Formula; Space group; Theory; J_s [T]; DOS spin polarization at E_F [%]
Sc3Y; Pmm2, orthorhombic; r2SCAN meta-GGA; 0.30; -13
F12HgRb6; R-3, rhombohedral; r2SCAN meta-GGA; 0.055; 100